First-principles data

## C1b PtMnSb
PET-OMat-S (machine-learned potential) results
unit cell volume: 241.7 Å³
number of atoms in the cell: 12
volume per atom: 20.14 Å³

## palladium copper bromide (PdCuBr$_{6}$) (space group C2/m)
r2SCAN+D3(BJ) results
conventional cell volume (16 atoms): 441.4 Å³

## niobium zinc gallium carbide (Nb$_{4}$ZnGaC$_{2}$) (space group P$\bar{6}$m2)
HSEsol results
cell volume V: 113.1 Å³
number of atoms in the cell: 8

## V$_{3}$GeO$_{8}$ (space group Immm)
PET-OMat-S (machine-learned potential) results
unit cell volume (24 atoms): 243.9 Å³

## LuPdCuIn (space group P4/nmm)
r²SCAN results
cell volume: 143.5 Å³
number of atoms in the cell: 8

## In$_{2}$CuAsTe$_{2}$ (space group I$\bar{4}$m2)
r2SCAN+D4 results
volume of the conventional unit cell: 352.5 Å³
number of formula units Z: 2

## barium yttrium silicide (BaY$_{3}$Si$_{2}$) (space group P$\bar{1}$)
r²SCAN results
cell volume: 2271 Å³
number of atoms in the cell: 72

## RuRhCo3 (space group Cm)
r²SCAN results
cell volume (Z = 2): 124.0 Å³

## Pd$_{2}$CuSn intermetallic (space group P2$_{1}$/m)
PBEsol results
unit-cell volume (8 atoms): 121.3 Å³

## ordered W$_{0.9375}$Mo$_{0.0625}$Rh$_{3}$ (space group Fmm2)
r²SCAN results
unit cell volume: 3594 Å³
number of atoms in the cell: 256

## L10 HgPd
r²SCAN results
unit-cell volume: 34.98 Å³
number of atoms in the cell: 2
volume per atom: 17.49 Å³

## barium strontium titanium sulfide (BaSrTi$_{2}$S$_{6}$) (space group P$\bar{6}$m2)
PBE results
volume of the conventional unit cell: 227.4 Å³
number of formula units Z: 1